DFT results

Task: estimate the rev-vdW-DF2 result for Hf₂VS₂Se₄ (space group Cm).
Answer: DOS within ~0.2 eV of EF 0.484 states/eV per atom, spin polarization near the Fermi level 79.52 % and maximum site-projected spin moment 1.171 μ_B

Task: estimate the DFT (r2SCAN) result for MnGa3 (space group Pnma).
Answer: magnetization M 0.00 μB/atom

Q: What does DFT (r2SCAN) give for CaPdPt₂ (space group R3̄m)?
A: The single-crystal elastic constant C11 is 250 GPa, the single-crystal elastic constant C12 is 112 GPa, the single-crystal elastic constant C13 is 94.5 GPa, the single-crystal elastic constant C33 is 249 GPa, the single-crystal elastic constant C44 is 47.6 GPa and the single-crystal elastic constant C14 is 9.0 GPa.

Q: What does DFT (r2SCAN) give for Ca₃TaN₃ (space group Cmcm)?
A: The shear modulus G is 49.1 GPa, the elastic modulus (E) is 124 GPa, the ν is 0.26, the ρ_calc is 4.77 g/cm³, the B is 86.3 GPa and the universal anisotropy index (5G_V/GR + KV/KR − 6) is 0.46.

Task: estimate the r2SCAN+U result for NaV₃(PO₄)₃ (space group Ima2).
Answer: energy above the hull (EAH) 0.0 meV atom⁻¹ and ρ_calc 3.40 g/cm³

Task: estimate the r2SCAN+rVV10 result for MnSnSe₄ (space group P2/m).
Answer: d ln μ/d ln V of the magnetic moment μ 0.37 and B 26.1 GPa

Q: What does DFT (r2SCAN) give for Ti₄AgGa₅ (space group P4/mmm)?
A: The DOS at the Fermi level is 0.55 per eV per atom.

Q: What does DFT (r2SCAN) give for LaCuMgS₃ (space group P2₁/m)?
A: The Pugh's ductility index (B/G) is 1.84, the longitudinal speed of sound is 5.18 km/s, the transverse speed of sound is 2.91 km/s, the mean sound speed is 3.24 km/s, the Debye temperature is 353 K and the κ_min is 0.82 W/mK.